| Compound | Space group | System | Theory | Remark | Result |
|---|---|---|---|---|---|
| Al2IrMg4Pt | P-6m2, No. 187 | -1% biaxial strain in the (0001) plane | SCAN+rVV10 | - | density of states within about 0.2 eV of the Fermi energy 0.386 states/eV per atom; strain energy 2.617 meV per atom; mean in-plane normal stress in the tension-positive convention -2.715 GPa |
| AuIrTi4 | P4/mmm, No. 123 | - | HSE06 hybrid DFT | doubtful: the average over energy may be far from the value at the Fermi level itself, and can even change the other way | density of states within about 0.2 eV of the Fermi energy 0.290 states/eV per atom |
| GePd3Sr2 | R-3m, No. 166 | - | DFT (PBEsol) | - | density of states within about 0.2 eV of the Fermi energy 0.462 states/eV per atom; Voigt–Reuss–Hill shear modulus 28.07 GPa; Hill-averaged Young's modulus 76.17 GPa; single-crystal elastic constant C11 145.6 GPa; single-crystal elastic constant C12 53.35 GPa; single-crystal elastic constant C13 62.01 GPa |
| PdAu2F5 | C2/m | - | rev-vdW-DF2 | doubtful | density of states within about 0.2 eV of the Fermi energy 0.389 states/eV per atom |
| CoTa3W2 | P4/mmm, No. 123 | on the lattice of Ta3W2Mo | WC | - | density of states within about 0.2 eV of the Fermi energy 0.877 states/eV per atom |
| Mo2Pb3Sb | Fmm2, No. 42 | on the lattice of Mo2Sn3Sb | LDA (VWN) | - | density of states within about 0.2 eV of the Fermi energy 0.576 states/eV per atom |
| BBaPd4(001) surface | Pnma, No. 62 | 17.9 Å film | r2SCAN+SOC | - | density of states within about 0.2 eV of the Fermi energy 0.273 states/eV per atom |
| CaMgIn | Pnma | (001) surface, 13.1 Å film | AM05 | - | density of states within about 0.2 eV of the Fermi energy 0.715 states/eV per atom |